First-principles data

Q: What does PBEsol give for barium nickelate (BaNiO3) (P63mc, No. 186)?
A: The min. optical phonon freq. at Γ (imag. as negative) is 40.78 cm⁻¹.

Task: estimate the r2SCAN result for Y10Ge3Sb3 (P-62m, No. 189) (remark: metallic, and in good metals electrons carry most of the heat).
Answer: bulk modulus divided by modulus of rigidity 1.53, vl 4.83 km/s, shear-wave speed cs 2.85 km/s, Debye-averaged speed of sound 3.16 km/s, Debye temperature 316 K and lower limit of lattice thermal conductivity 0.66 W m-1 K-1